Crystal, Space group, Theory, Result
Rh₂OsTa, "P4/mmm, #123", PBEsol+DMFT, electronic specific heat coefficient 8.608 mJ/(mol K²)
Bi₂RhCa, "P4/nmm, #129", "r2SCAN+rVV10, harmonic", "upper bound over lower bound of the lowest forbidden phonon frequency range (DFT-r2SCAN, 1 if there is none) 1.16; zero-point energy E_ZP from r2SCAN phonons 20.3 meV per atom; S_vib(298 K, r2SCAN) 177.6 J/(mol K)"